formula; symmetry; method; result
Y2Zn2In; Cmmm, orthorhombic; r²SCAN; "per-atom electron population of the occupied Y(4d) states 2.4; occupied Y 4d band center relative to the Fermi level -1.80 eV; per-atom electron population of the occupied Zn(3d) states 9.9; occupied Zn 3d band center relative to the Fermi level -7.35 eV; per-atom electron population of the occupied In(5s) states 1.2; occupied In 5s band center relative to the Fermi level -5.69 eV"
AuAs2; Pa-3, cubic; r²SCAN; "per-atom electron population of the occupied Au(5d) states 9.3; occupied Au 5d band center relative to the Fermi level -5.56 eV; per-atom electron population of the occupied As(4s) states 1.8; occupied As 4s band center relative to the Fermi level -11.11 eV; per-atom electron population of the occupied As(4p) states 3.4; occupied As 4p band center relative to the Fermi level -3.79 eV"
LaRhPt2Ga4; R-3m, rhombohedral; r²SCAN; "per-atom electron population of the occupied La(5d) states 2.1; occupied La 5d band center relative to the Fermi level -2.27 eV; per-atom electron population of the occupied La(4f) states 0.2; occupied La 4f band center relative to the Fermi level -1.25 eV; per-atom electron population of the occupied Rh(4d) states 8.4; occupied Rh 4d band center relative to the Fermi level -2.86 eV"
BaCaGe3; Cmcm, orthorhombic; r²SCAN; "per-atom electron population of the occupied Ba(5p) states 6.0; occupied Ba 5p band center relative to the Fermi level -13.69 eV; per-atom electron population of the occupied Ge(4s) states 1.6; occupied Ge 4s band center relative to the Fermi level -8.21 eV; per-atom electron population of the occupied Ge(4p) states 3.3; occupied Ge 4p band center relative to the Fermi level -2.39 eV"
Ba2Pd4AuGe3; P-4m2, tetragonal; r²SCAN; "per-atom electron population of the occupied Ge(4s) states 1.6; occupied Ge 4s band center relative to the Fermi level -8.54 eV; per-atom electron population of the occupied Ge(4p) states 3.0; occupied Ge 4p band center relative to the Fermi level -2.85 eV"
Y3Ni7Ge4; C2/m, monoclinic; r²SCAN; "per-atom electron population of the occupied Y(4d) states 2.3; occupied Y 4d band center relative to the Fermi level -2.89 eV; per-atom electron population of the occupied Ni(3d) states 8.9; occupied Ni 3d band center relative to the Fermi level -1.92 eV; per-atom electron population of the occupied Ge(4s) states 1.4; occupied Ge 4s band center relative to the Fermi level -9.34 eV"
Sr2Zn15Al2; R-3m, rhombohedral; r²SCAN; "per-atom electron population of the occupied Zn(3d) states 10; occupied Zn 3d band center relative to the Fermi level -7.74 eV; per-atom electron population of the occupied Al(3p) states 3.3; occupied Al 3p band center relative to the Fermi level -3.70 eV"
HfPd3In2; Cmmm; r²SCAN; "per-atom electron population of the occupied In(5p) states 2.2; occupied In 5p band center relative to the Fermi level -3.55 eV"
K3Ho3ZrS8; R-3m, rhombohedral; r²SCAN+rVV10; "per-atom electron population of the occupied K(3p) states 6.0; VBM-referenced center of mass of the occupied K 3p partial DOS -12.81 eV; per-atom electron population of the occupied Ho(5d) states 1.8; per-atom electron population of the occupied Zr(4d) states 2.5; per-atom electron population of the occupied S(3p) states 4.9; VBM-referenced center of mass of the occupied S 3p partial DOS -1.66 eV"
Rb2CuHgBr6; P2_1/c, monoclinic; r²SCAN+U+rVV10; "per-atom electron population of the occupied Rb(4p) states 6.0; VBM-referenced center of mass of the occupied Rb 4p partial DOS -9.60 eV; per-atom electron population of the occupied Cu(3d) states 9.5; VBM-referenced center of mass of the occupied Cu 3d partial DOS -3.35 eV; per-atom electron population of the occupied Hg(5d) states 9.9; VBM-referenced center of mass of the occupied Hg 5d partial DOS -6.22 eV"
NbPdCu4; F-43m; r²SCAN; "per-atom electron population of the occupied Nb(4d) states 4.4; occupied Nb 4d band center relative to the Fermi level -2.77 eV; per-atom electron population of the occupied Pd(4d) states 9.3; occupied Pd 4d band center relative to the Fermi level -3.44 eV; per-atom electron population of the occupied Cu(3d) states 9.7; occupied Cu 3d band center relative to the Fermi level -3.38 eV"
BaFe2C2; I4/mmm, tetragonal; r²SCAN; "per-atom electron population of the occupied Ba(5p) states 5.9; occupied Ba 5p band center relative to the Fermi level -14.06 eV; per-atom electron population of the occupied Fe(3d) states 6.8; occupied Fe 3d band center relative to the Fermi level -2.71 eV; per-atom electron population of the occupied C(2p) states 3.5; occupied C 2p band center relative to the Fermi level -4.20 eV"